Q: What does r2SCAN+rVV10 give for cubic Cs2PuF6 (Fm-3m, #225)?
A: The conventional cell volume is 776.5 Å³ and the number of atoms in the cell is 36.

Q: What does r2SCAN+U give for Cu2Fe3F10 (C2/m)?
A: The unit-cell volume is 361.2 Å³, the number of formula units Z is 2 and the volume per atom is 12.04 Å³.